[r²SCAN with spin-orbit coupling] La2Mg3Sb4 in P-3m1: spin-orbit split-off energy Δ_SO (r2SCAN) = 0.540 eV, r²SCAN spin-splitting energy ΔE at the VBM = 0.000 meV, valence-band-edge Rashba constant calculated with r²SCAN = 0.00 eV Å, CB-edge spin splitting Δ_c from r2SCAN = 0.000 meV, α_R (CBM, r2SCAN) = 0.00 eV Å
[r²SCAN with spin-orbit coupling] ordered Ga2Ge0.5Si0.5Te in No. 82: spin-orbit split-off energy Δ_SO (r2SCAN) = 0.475 eV, r²SCAN spin-splitting energy ΔE at the VBM = 0.000 meV, valence-band-edge Rashba constant calculated with r²SCAN = 0.07 eV Å, CB-edge spin splitting Δ_c from r2SCAN = 1 meV, α_R (CBM, r2SCAN) = 0.11 eV Å
[r²SCAN with spin-orbit coupling] ZrRhAs in F-43m: spin-orbit split-off energy Δ_SO (r2SCAN) = 0.165 eV, r²SCAN spin-splitting energy ΔE at the VBM = 1 meV, CB-edge spin splitting Δ_c from r2SCAN = 0.000 meV, valley splitting at the valence band maximum (r2SCAN) = 0.000 meV
[r²SCAN with spin-orbit coupling] CdIn2Se4 (cadmium indium selenide) in No. 121: spin-orbit split-off energy Δ_SO (r2SCAN) = 0.356 eV, r²SCAN spin-splitting energy ΔE at the VBM = 0.000 meV, valence-band-edge Rashba constant calculated with r²SCAN = 0.04 eV Å, CB-edge spin splitting Δ_c from r2SCAN = 0.000 meV, α_R (CBM, r2SCAN) = 0.06 eV Å